Calculated properties

Crystal  Symmetry  Functional  Result
tetragonal molybdenum monoarsenide  #109  PET-OMAD-S (machine-learned potential)  cell volume V 127.0 Å³; number of formula units Z 4
MgCdHg2Se4  Cm  DFT-PBEsol  volume of the conventional unit cell 447.6 Å³; number of atoms in the cell 16
tetragonal WNi₄Pd₂Zn  #115  DFT-PBEsol  unit cell volume 98.55 Å³; number of atoms in the cell 8
zinc-blende indium monoantimonide  -  PBE+D3  cell volume 287.7 Å³; number of atoms in the cell 8
triclinic Li₃V₂O₅  #2  r2SCAN+U  unit cell volume 174.4 Å³; number of atoms in the cell 20
K6ZnTe4  P63mc  DFT-PBE  unit cell volume (Z = 2) 885.4 Å³
cubic RhAsSe  #198  DFT-r2SCAN  unit-cell volume 212.8 Å³; number of formula units Z 4
monoclinic CoCu  #10  MACE-MPA-0 (machine-learned potential)  unit cell volume (Z = 4) 91.61 Å³; volume per atom 11.45 Å³
beta-zirconium monosilicide  #63  DFT-PBEsol  cell volume V 137.9 Å³; number of atoms in the cell 8
Li3Al3(BO3)4  I-43d  DFT-PBEsol  unit cell volume (88 atoms) 1102 Å³
tetragonal GaSc₄Al₂N₇  #107  PET-MAD-S 1.6 (machine-learned potential)  unit cell volume (Z = 2) 287.2 Å³; volume per atom 10.26 Å³
CuGe4  P3121  BEEF-vdW  unit cell volume (15 atoms) 283.8 Å³; volume per atom 18.92 Å³
trigonal NiAs₂O₆  #162  DFT-r2SCAN  cell volume V (Z = 1) 87.39 Å³; volume per atom 9.710 Å³
rhombohedral V₃Nb₂  #166  DFT-PBEsol  unit-cell volume (hexagonal axes) 222.5 Å³; number of formula units Z 3; volume per atom 14.83 Å³
tetragonal Au₃Sn  #139  r2SCAN+rVV10  unit cell volume (Z = 2) 150.3 Å³
cubic CaP₆  #221  MS2  unit cell volume (7 atoms) 200.7 Å³